K2CuCl2F2 (space group Cmce) | r2SCAN+U | average on-site plus induced spin moment μs per Cu 1 Bohr magnetons
tetragonal VIr | DFT-r2SCAN | average on-site plus induced spin moment μs per V 0.68 Bohr magnetons
Tl3TiCl6 (space group P21/c) | r2SCAN+U+rVV10 | average on-site plus induced spin moment μs per Ti 1 Bohr magnetons
SmCrS3 (space group Pnma) | DFT-r2SCAN | average on-site plus induced spin moment μs per Cr 3 Bohr magnetons
Zr6FeNi (space group Amm2, no. 38) | DFT-r2SCAN | average on-site plus induced spin moment μs per Fe 1.14 Bohr magnetons
Ba3TiP3 (space group Cmce, no. 64) | DFT-r2SCAN | average on-site plus induced spin moment μs per Ti 0.77 Bohr magnetons
CaRuIrGa2 (space group P4/nmm, no. 129) | DFT-r2SCAN | average on-site plus induced spin moment μs per Ru 0.92 Bohr magnetons
Al2CrO5 (space group Cmcm) | r2SCAN+U | average on-site plus induced spin moment μs per Cr 2 Bohr magnetons
SrMg2ReN4 (space group Pmn21, no. 31) | DFT-r2SCAN | average on-site plus induced spin moment μs per Re 1 Bohr magnetons
Sr2MnHfSe5 (space group Cmc21, no. 36) | DFT-r2SCAN | average on-site plus induced spin moment μs per Mn 4.92 Bohr magnetons
O3-type NaCrO2 | r2SCAN+U | average on-site plus induced spin moment μs per Cr 3 Bohr magnetons
CoMnWO6 (space group P-31c, no. 163) | DFT-r2SCAN | average on-site plus induced spin moment μs per Co 2.94 Bohr magnetons | average on-site plus induced spin moment μs per Mn 2.93 Bohr magnetons
CrCo2Zn2 (space group I4/mmm, no. 139) | DFT-r2SCAN | average on-site plus induced spin moment μs per Cr 1.37 Bohr magnetons | average on-site plus induced spin moment μs per Co 1.14 Bohr magnetons
VP4O12 (space group C2/m) | r2SCAN+U | average on-site plus induced spin moment μs per V 1 Bohr magnetons
K2VF6 (space group C2/m, no. 12) | r2SCAN+U | average on-site plus induced spin moment μs per V 1 Bohr magnetons
Ca2NiRh2 (space group Immm, no. 71) | DFT-r2SCAN | average on-site plus induced spin moment μs per Rh 0.33 Bohr magnetons
CoFeN2 (space group R3m, no. 160) | DFT-r2SCAN | average on-site plus induced spin moment μs per Co 1.93 Bohr magnetons | average on-site plus induced spin moment μs per Fe 3.04 Bohr magnetons
BaMo(PO4)2 (space group P-3, no. 147) | r2SCAN+U | average on-site plus induced spin moment μs per Mo 2 Bohr magnetons
K3Co2Cl2F5 (space group Imm2, no. 44) | r2SCAN+U | average on-site plus induced spin moment μs per Co 3 Bohr magnetons
Sr2RhZrO6 (space group Fm-3m, no. 225) | DFT-r2SCAN | average on-site plus induced spin moment μs per Rh 1 Bohr magnetons
ZnNiVO4 (space group Imma, no. 74) | r2SCAN+U | average on-site plus induced spin moment μs per Ni 2 Bohr magnetons | average on-site plus induced spin moment μs per V 1 Bohr magnetons
Mg14ZnMnO16 (space group Pmmm, no. 47) | DFT-r2SCAN | average on-site plus induced spin moment μs per Mn 4.95 Bohr magnetons
Hf2V3Cr (space group R-3m) | DFT-r2SCAN | average on-site plus induced spin moment μs per V 1.24 Bohr magnetons | average on-site plus induced spin moment μs per Cr 1.72 Bohr magnetons
KCr3(SO4)2(OH)6 (space group R-3m) | r2SCAN+U | average on-site plus induced spin moment μs per Cr 3 Bohr magnetons
Ba2FeScO5 (space group P21/m, no. 11) | r2SCAN+U | average on-site plus induced spin moment μs per Fe 5 Bohr magnetons
Rb4CuSi2O7 (space group P-1, no. 2) | r2SCAN+U | average on-site plus induced spin moment μs per Cu 1 Bohr magnetons
CrB-type LaGa | DFT-r2SCAN | average on-site plus induced spin moment μs per La 0.08 Bohr magnetons
Ba5Ru2O9Br2 (space group P63/mmc) | DFT-r2SCAN (remark: The state that began with all its spins parallel has moments of quite other sizes, and lies 304 meV per spin above this order in r2SCAN, which is far more than in the model. So its spins don't follow the model, and none of these values can be relied on) | average on-site plus induced spin moment μs per Ru 2.9 Bohr magnetons
Cs2MnO4 (space group Pnma, no. 62) | r2SCAN+U | average on-site plus induced spin moment μs per Mn 1 Bohr magnetons
NaPbMoF6 (space group P-31c, no. 163) | r2SCAN+U | average on-site plus induced spin moment μs per Mo 3 Bohr magnetons
Sr2MgFeO6 (space group Fm-3m) | DFT-r2SCAN | average on-site plus induced spin moment μs per Fe 3.99 Bohr magnetons
BiCoO(PO4) (space group P21/c, no. 14) | r2SCAN+U | average on-site plus induced spin moment μs per Co 3 Bohr magnetons